Task: estimate the r2SCAN result for PrMn4Al8 (I4/mmm).
Answer: M<sub>tot</sub> (excl. 4f) 0.00 μB per formula unit

Q: What does r2SCAN+U give for PrCrTeO6 (P-31c, trigonal)?
A: The M<sub>tot</sub> (excl. 4f) is 0.00 μB per formula unit.

Q: What does r2SCAN give for monoclinic Co<sub>3</sub>Dy<sub>2</sub>Ge<sub>5</sub> (C2/c)?
A: The M<sub>tot</sub> (excl. 4f) is 1.01 μB per formula unit, the μ₀M (excl. 4f moments) is 0.074 T and the P(E<sub>F</sub>) in % without 4f magnetic moments is -6.